DFT results

crystal, symmetry, theory, ΔHf [eV per atom], experimental value
RbOH·2H2O, I4mm, r²SCAN+D3, -1.24, RbOH(H2O)2 (phase not stated): formation enthalpy = -250.8 kcal/mol (298 K)
Na7Zn2Te, R3m, PBE, -0.23, -
Co2BeGe2, I4/mmm, r2SCAN, 0.12, -
RhIr3Al4, P4/mmm, r2SCAN, -1.07, -
Ca2TlGa, Fm-3m, PBE, -0.43, -
iron oxyfluoride (FeOF), P31m, r²SCAN+rVV10, -2.10, -
MgZn2Cl6, I212121, rev-vdW-DF2, -1.50, -
ScAgSn, P63mc, r2SCAN, -0.50, -